formula; space group; system; theory; result
CrVO4-type O₄PTi; Cmcm; at 300 K; r2SCAN+U; "lattice thermal conductivity 18 W/m-K; isotopically pure lattice thermal conductivity 18 W/m-K; lattice thermal conductivity of a polycrystal with 100 nm grains 11 W/m-K; phonon thermal diffusivity D_ph 7.6 mm²/s; volumetric specific heat at constant volume 2.36 MJ/(m³ K); anharmonic linewidth/frequency (heat-capacity-weighted, %) 1.0"
Sr2Ag2Au; C2/m; -; r2SCAN meta-GGA; "mean atoms-in-molecules (AIM) basin volume for Sr 21.4 Å^3; mean atoms-in-molecules (AIM) basin volume for Ag 32.3 Å^3; mean atoms-in-molecules (AIM) basin volume for Au 31.7 Å^3"